DFT results

Calculations on TiSn3S6Te2 [P3m1] with optB88-vdW yield a D(E) averaged from about 0.4 eV below to about 0.4 eV above EF of 0.313 states/eV per atom.
With r2SCAN+rVV10, we obtain for Cs4AgAuBr2 [I4/mmm] a shortest Cs–Au bond length of 3.54 Å, a shortest Cs–Ag bond length of 3.62 Å and a shortest Cs–Br bond length of 3.62 Å.
With r2SCAN+U, we obtain for CrSnF4 [I41md] a spontaneous polarization Ps of 76.4 μC cm⁻² and an upper limit of the energy barrier to polarisation reversal of 186 meV atom⁻¹.
With DFT (r2SCAN), we obtain for HfTiMnC [P4/mmm] a computed bandgap energy of 0.00 eV.
With DFT (r2SCAN), we obtain for NdB6 [Pm-3m] an imaginary part of the interband dielectric function at 3 eV of 5.4 and an imaginary part of the interband dielectric function at 5 eV of 9.0.
Calculations on Ba2ZnGa2 [Immm] with DFT (r2SCAN) yield a logarithmic volume derivative of the magnetic moment of -0.06 and a hydrostatic bulk modulus of 31.4 GPa.
With DFT (r2SCAN), we obtain for HgIrCl6 [C2] a bandwidth of spin-wave excitations of 151 meV.
With r2SCAN+U, we obtain for BaFeF5 [C2/c] an effective mass of holes in a direction inclined at 3° to [10−1] of 11 m_0 and a b-axis hole effective mass of 14 m_0.
Calculations on RuPt3 [Cmmm] with DFT (PBEsol) yield a softest optical mode frequency at q = 0 (negative if unstable) of 85.45 cm^-1, an e-ph coupling constant of 0.531 and an electron MFP at 300 K of 3.536 nm.
Calculations on the (110) surface of LaYAl2 [P4/mmm] (10.3 Å film) with DFT (LDA) yield a WF of 3.23 eV.
Calculations on K3PaU2As6 [C2/m] with r2SCAN+rVV10 yield a ΔEf of -0.88 eV/atom.
Calculations on NiIr4ZnGa2 [P4/mmm] with DFT (r2SCAN) yield an absolute value of the spin moment μS at the Ni site (SOC included) of 1.14 μB, an absolute value of the spin moment μS at the Ir site (SOC included) of 0.24 μB and a total spin magnetization with SOC of 2.07 μB per formula unit.
With DFT (r2SCAN), we obtain for ZrTaAg [P4/nmm] a Zr 4d contribution to N(EF) in states per eV per Zr atom of 1.02, a Ta 5d contribution to N(EF) in states per eV per Ta atom of 0.96 and an Ag 4d contribution to N(EF) in states per eV per Ag atom of 0.049.
Calculations on the S_Cd defect in Cd2SeS [P3m1] (on the 1b lattice site, (x, y, z) = (1/3, 2/3, 0.48)) with r2SCAN+rVV10 with HSE06 band edges yield a (+2/+1) level relative to the valence band maximum of 0.15 eV, a (+2/+1) level's depth below the conduction band minimum of 1.59 eV, a (+1/0) level relative to the valence band maximum of 0.56 eV, a (+1/0) level's depth below the conduction band minimum of 1.18 eV, a (0/-1) level relative to the valence band maximum of 1.12 eV and a (0/-1) level's depth below the conduction band minimum of 0.61 eV.
Calculations on GaIn4P2As3 [Imm2] (ε_biax = +3% in the (001) plane) with DFT (r2SCAN) yield a computed bandgap energy of 0.26 eV.
Calculations on BaO3 [Aea2] with DFT (r2SCAN) yield a C44 of 11.4 GPa, a C55 of 19.6 GPa and a C66 of 23.0 GPa.